Computed values

formula	symmetry	functional	remark	result
MgMnRhPt	F-43m	TASK	-	net moment 4.74 μB/formula unit
BeCO3	Ama2	r²SCAN	-	total spin moment per formula unit 0.00 μB
Sr5Sn3	I4/mcm	GGA-PBEsol	-	total spin moment 0.00 μB per formula unit
antimony trifluoride	P2_1/m	r2SCAN+rVV10	-	magnetic moment per formula unit 0.00 μB
ZrTi2Bi	Cmcm	r2SCAN+rVV10	-	total spin moment 0.00 μB/formula unit
GdTlS2	R-3m	B1WC	other calculations of this phase find no net moment	magnetic moment 7.0 μB per formula unit
CuAs3	Im-3m	r²SCAN	-	total magnetic moment 0.00 μB per formula unit
magnetite (iron(II,III) oxide)	-	LAK	-	magnetic moment 4.00 μB per formula unit
Fe3Sb7O14Br2	R3	r2SCAN+U+rVV10	the magnetic order is undecided	magnetic moment per formula unit 5.00 μB
NiGaS2	R3m	r²SCAN	-	magnetic moment 0.00 μB/formula unit
TlAgCuF5	C2/c	r²SCAN	-	magnetic moment 0.00 μB per formula unit
Ag2ZnGeTe3S	Cm	HSE06+D3	-	magnetic moment per formula unit 0.00 μB
hexagonal antiperovskite Ba3SbN	P63/mmc	rev-vdW-DF2	-	net moment 0.00 μB/formula unit
CaFeOS	P6_3mc	r²SCAN	-	net moment 0.00 μB/formula unit
BaTaNbO6	Pc	r²SCAN	-	magnetic moment per formula unit 0.00 μB
GdIn2O4	P-3m1	r²SCAN	the magnetic order is undecided	total magnetic moment 0.00 μB/formula unit